Mg$_3$BeC$_8$ in Immm, #71 | DFT (LDA) (remark: doubtful: it includes the strain energy of another functional's geometry) | ΔE$_{mix}$ vs. P42/mnm MgC$_2$ and P42/mnm BeC$_2$: 57.66 meV per atom